[r²SCAN] Sc₂MgO (R3̄m): imaginary dielectric function ε2 (interband only) at 3 eV = 8.4, imaginary dielectric function ε2 (interband only) at 5 eV = 5.6